First-principles data

Task: estimate the HSE06 result for a (110)-oriented surface of monoclinic O9 S2 W1 in P21/c, no. 14 (terminated by 2 O (out of 3 O), with O, O (out of 3 O) and OS beneath, from the bulk band edges).
Answer: E_vac − E_CBM 4.80 eV

Q: What does HSE12 give for the (001) surface of K2TlBr3 in Immm (20.9 Å film)?
A: The E_vac − E_CBM is 1.18 eV.

Task: estimate the HSE06 result for a (132)-oriented surface of orthorhombic Cd3 S2 Se1 in Fdd2, no. 43 (Cd3 S2 Se1-terminated, with Cd3 S2 Se1 beneath, from the bulk band edges).
Answer: E_vac − E_CBM 4.61 eV

Q: What does HSE06 give for the (0001) surface of Ba2Mn2Sb2O in P63/mmc (ending in BaO over Mn, from the bulk band edges)?
A: The E_vac − E_CBM is 0.71 eV.

Task: estimate the r2SCAN result for a (010)-oriented surface of triclinic O12 Pt1 Sr4 Zr3 in P-1, no. 2 (O-terminated, with O and Sr2PtZrO2 beneath, from the bulk band edges).
Answer: E_vac − E_CBM 3.40 eV

Q: What does HSE12s give for the (100) surface of Mg3S2Se in Immm (9.3 Å film)?
A: The E_vac − E_CBM is 3.40 eV.

Q: What does SCAN give for a (11-20)-oriented surface of rhombohedral H5 K1 Rb4 in R-3m, no. 166 (thickness t = 8.3 Å)?
A: The E_vac − E_CBM is 0.52 eV.

Task: estimate the r2SCAN result for a (01-15)-oriented surface of 3R-YCuO2 (terminated by a half-occupied layer of Cu, with YO2 beneath, from the bulk band edges).
Answer: E_vac − E_CBM 1.56 eV

Task: estimate the r2SCAN result for a (001)-oriented surface of tetragonal O4 Rb1 Re1 in I41/a, no. 88 (thickness t = 16.2 Å).
Answer: E_vac − E_CBM 3.13 eV

Q: What does HSE06 give for a (110)-oriented surface of monoclinic Cr1 F8 Sc2 in C2/m, no. 12 (thickness t = 10.2 Å)?
A: The E_vac − E_CBM is 3.23 eV.

Q: What does r2SCAN give for a (001)-oriented surface of orthorhombic B3 Cs1 O5 in P212121, no. 19 (terminated by a half-occupied layer of O, with B, a half-occupied layer of O, O, Cs, B, B, O, O, O, O, B, B, Cs, O, 2 O, B, B, 2 O and O beneath, from the bulk band edges)?
A: The E_vac − E_CBM is 1.61 eV.

Q: What does HSE06 give for a (010)-oriented surface of monoclinic Ca2 O6 Ta1 V1 in P21/c, no. 14 (terminated by 2 O, with Ca beneath, from the bulk band edges)?
A: The E_vac − E_CBM is 2.99 eV.

Task: estimate the rVV10 result for an ultrathin sheet of Pt2 S1 Se3.
Answer: E_vac − E_CBM 4.49 eV

Q: What does HSE06 give for the (0001) surface of SrMg2N2 in P-3m1 (ending in Mg over N, from the bulk band edges)?
A: The E_vac − E_CBM is 0.72 eV.

Task: estimate the r2SCAN result for a (-111)-oriented surface of triclinic Li4 O5 Te1 in P-1, no. 2 (Li-terminated, with Li and O beneath, from the bulk band edges).
Answer: E_vac − E_CBM 2.58 eV

Q: What does r2SCAN+rVV10 give for the (010) surface of Cs3HgCl5 in Pnma (ending in Cs over Cl, from the bulk band edges)?
A: The E_vac − E_CBM is 1.91 eV.

Task: estimate the r2SCAN result for a (10-10)-oriented surface of hexagonal Al2 Ba5 Er2 O13 Zr1 in P63/mmc, no. 194 (terminated by Al2O (out of Ba3Er2Al2O3), with a half-occupied layer of O, Ba3Er2O2 (out of Ba3Er2Al2O3) and 4 O beneath, from the bulk band edges) (remark: 4f levels left out).
Answer: E_vac − E_CBM 1.54 eV

Task: estimate the r2SCAN result for a (01-2)-oriented surface of triclinic Gd4 Hf3 O12 in P-1, no. 2 (terminated by 2 O, with O beneath, from the bulk band edges).
Answer: E_vac − E_CBM 1.69 eV

Task: estimate the HSE06 result for the (100) surface of Sr2Ir(OH)8 in P21/c (ending in H (out of OH) over O, H, O (out of OH) and Sr, from the bulk band edges).
Answer: E_vac − E_CBM 3.35 eV

Task: estimate the r2SCAN+rVV10 result for a (110)-oriented surface of cubic Pb7 Sn1 Te8 in Fm-3m, no. 225 (terminated by a half-occupied layer of Pb4Te4, with Pb3SnTe4 beneath, from the bulk band edges).
Answer: E_vac − E_CBM 3.74 eV

Q: What does HSE06 give for a (110)-oriented surface of orthorhombic Al1 F5 Mg1 in Immm, no. 71 (terminated by a half-occupied layer of F, with F and MgAlF2 beneath, from the bulk band edges)?
A: The E_vac − E_CBM is 1.91 eV.

Task: estimate the HSE06 result for a (211)-oriented surface of B2 CsCl (CsCl-terminated, with CsCl beneath, from the bulk band edges).
Answer: E_vac − E_CBM -0.04 eV

Task: estimate the HSE06 result for the (100) surface of Na5VO5 in Pbcm (ending in half a plane of Na2O2 over 2 O, from the bulk band edges).
Answer: E_vac − E_CBM 0.92 eV

Q: What does r2SCAN give for the (010) surface of Ta2Pt3S8 in Pbam (ending in S over Pt and S, from the bulk band edges)?
A: The E_vac − E_CBM is 4.90 eV.